DFT results

| crystal | space group | functional | result |
|---|---|---|---|
| Li9Cu4Cl7 | Cmmm | optB86b-vdW | mass per unit volume 2.85 g/cc; ΔE vs. competing phases 82 meV atom⁻¹; electronic DOS g(EF) 0.12 per eV per atom |
| LaRuTc | Imma | r2SCAN | mass per unit volume 9.66 g/cc; electronic DOS g(EF) 0.94 per eV per atom |
| HfK2S3 | Pnma | r2SCAN | mass per unit volume 3.42 g/cc; E_coh 4.55 eV per atom |
| cesium hexafluoroaurate(V) | R-3 | r²SCAN+rVV10 | mass per unit volume 5.49 g/cc; ΔE vs. competing phases -154 meV atom⁻¹; E_coh 2.99 eV per atom |
| AsCaFeO5 | C2/c | r²SCAN+rVV10 | mass per unit volume 4.36 g/cc; E_coh 5.18 eV per atom |
| H3MnNS | P2_1/m | r²SCAN+rVV10 | mass per unit volume 2.18 g/cc; E_coh 3.67 eV per atom |
| Al4Mg | P6_3/mmc | r²SCAN+rVV10 | mass per unit volume 2.58 g/cc; E_coh 3.32 eV per atom; electronic DOS g(EF) 0.343 per eV per atom |
| Be3CuNa2P3 | Imm2 | r²SCAN+rVV10 | mass per unit volume 2.90 g/cc; ΔE vs. competing phases 66 meV atom⁻¹; E_coh 3.60 eV per atom |